First-principles data

According to PBEsol, CdIn4Bi4S [R3m] has an elastic stiffness c44 of 12.65 GPa, a ν_VRH of 0.334, an isotropic aggregate VP of 2.866 km s⁻¹, a transverse acoustic velocity vT in polycrystalline form of 1.430 km s⁻¹ and a Debye characteristic temperature from elastic data of 145.6 K.

According to SevenNet-0 (machine-learned potential), BiCaO3 [R3] has an elastic stiffness c44 of 40.13 GPa, a ν_VRH of 0.305, an isotropic aggregate VP of 4.528 km s⁻¹, a transverse acoustic velocity vT in polycrystalline form of 2.398 km s⁻¹ and a Debye characteristic temperature from elastic data of 320.6 K.